First-principles data

DFT-HSE06 gives monoclinic Sn$_{6}$S$_{2}$SeTe$_{3}$ (C2/m) (constrained to the Pb$_{6}$S$_{2}$SeTe$_{3}$ lattice) a calculated band gap of 0.30 eV.
DFT-r2SCAN predicts that monoclinic Pd$_{4}$Pt$_{3}$Au$_{2}$ (C2/m) has a calculated band gap of 0.00 eV.
In experiments on SiC (F-43m), the band gap is 2.2 eV (β (cubic, diamond-type)). DD-RSH-CAM predicts that β-SiC has a calculated band gap of 2.46 eV.
DFT-HSE06 predicts that orthorhombic Cs$_{2}$LiAlP$_{2}$ (Ibam) has a calculated band gap of 2.24 eV.
optPBE-vdW predicts that orthorhombic VHf$_{2}$NbC$_{4}$ (Cmmm) (constrained to the VTa$_{2}$NbC$_{4}$ lattice) has a calculated band gap of 0.00 eV.
B3LYP predicts that Ga2Al8P4SbAs5 (C2) has a calculated band gap of 2.43 eV.
DFT-HSE06 predicts that tetragonal BaLaS$_{2}$H (P4/nmm) has a calculated band gap of 0.86 eV.
DFT-PBEsol gives triclinic TlGa$_{3}$Te$_{4}$S$_{4}$ (P1) a calculated band gap of 0.00 eV.
Experiment gives unstrained CdTe (F-43m) a band gap of 1.45 eV (298 K). DD-RSH-CAM gives CdTe (P42/mnm) (+2.25% shear strain between [001] and [110]) a calculated band gap of 1.68 eV.
DFT-PBEsol gives MnCoPtNi (P-1) a calculated band gap of 0.00 eV.
DFT-HSE06 predicts that Re2IrNi3Ga2 (P-4m2) has a calculated band gap of 0.00 eV.
DFT-HSE06 gives CrTeSe4 (P2/m) a calculated band gap of 0.00 eV.
DFT-HSE06 predicts that triclinic C$_{14}$H$_{32}$N$_{6}$ (P-1) has a calculated band gap of 5.20 eV.
DFT-r2SCAN predicts that orthorhombic Mn$_{5}$Al (Cmmm) has a calculated band gap of 0.00 eV.
DFT-HSE06 gives K2LiGaSb2 (Ibam) a calculated band gap of 0.94 eV.
vdW-DF2 predicts that Sn6SSeTe4 (P-3m1) has a calculated band gap of 0.30 eV.